Calculated properties

formula & symmetry & case & functional & remark & pairwise interaction energy ΔE$_{int}$ (positive = repulsive) [eV] \\
\hline
Sr6Au9Ag3Al10Cd2 & P2 & far pair & r²SCAN & doubtful: the reference from which the result counts may be unsound & 0.083 \\